compound & symmetry & functional & electron mobility in the photodiode [cm²/(V s)] & mobility μ$_{p}$ of holes in the photodiode material [cm²/(V s)] \\
\hline
cubic Cd4 Se3 Te1 & P$\bar{4}$3m, cubic & AMSET (on r²SCAN's bands) & 567.9 & 29.5 \\
monoclinic arsenic triselenide & P2$_{1}$/c, monoclinic & AMSET (on r²SCAN's bands) & 34.4 & 35.3 \\
tetragonal zirconium germanate (ZrGeO$_{4}$) & I4$_{1}$/a, tetragonal & AMSET (on HSE06's bands) & 37.6 & 9.9 \\